Computed values

## α-mercury(II) sulfide, lanthanum substituting for mercury (LaHg)
HSE06 results
transition level above valence band (+1/-1): 2.17 eV
transition level below conduction band (+1/-1): 0.13 eV